First-principles data

Compound; Space group; Theory; Remark; Result
Ti-Nb-Ru compound TiNb3Ru4; P4/mmm, no. 123; r2SCAN; -; net moment 0.00 μB/formula unit
Co-Cu compound CoCu3; R-3m, no. 166; OFR2; other calculations of this phase find no net moment; magnetic moment 1.66 μB per formula unit
Mg-Ag-Al compound Mg14AgAl; P4/mmm, no. 123; r2SCAN; -; total moment μ_tot 0.00 μB per formula unit
NaFeF3 (sodium iron trifluoride); Pnma, no. 62; r2SCAN+U; -; total magnetic moment per formula unit 0.00 μB
quadruple perovskite Mn7BiO12; Cm, no. 8; r2SCAN; -; net magnetic moment 27.98 μB per formula unit
silver ruthenium oxide Ag2Ru2O7; Fd-3m, no. 227; r2SCAN; -; net moment 1.63 μB/formula unit
Fe3Se4Br; Pmn21, no. 31; r2SCAN+rVV10; -; magnetic moment 9.00 μB/formula unit
Cr-Pd-Au compound CrPd2Au6; C2/m, no. 12; WC; not the ground state; net moment 4.06 μB/formula unit
K2B12H12 (dipotassium dodecahydrododecaborate); Fm-3, no. 202; r2SCAN; -; net magnetic moment 0.00 μB per formula unit
gadolinium nickel boride Gd2Ni3B6; Cmmm, no. 65; r2SCAN; -; total magnetic moment per formula unit 14.84 μB
gadolinium palladium germanide Gd2Pd3Ge2; Pmma, no. 51; PBE+U; another spin order may be lower; magnetic moment 14.71 μB/formula unit
copper niobium molybdenum selenide CuNbMo2Se6; Cmc21, no. 36; r2SCAN+rVV10; -; magnetic moment per formula unit 0.00 μB